{"compound": "LaOPZn", "space_group": "R3̄m, rhombohedral", "system": "600 K", "method": "DFT-r2SCAN", "frequency below which heat is carried (50%) [cm-1]": 52, "frequency below which heat is carried (90%) [cm-1]": 118}
{"compound": "Co₂InY₆", "space_group": "Immm, orthorhombic", "method": "DFT-r2SCAN", "resistivity times mean free path along worst axis [×10⁻¹⁶ Ω m²]": 56.1, "spin polarisation of current [%]": 21}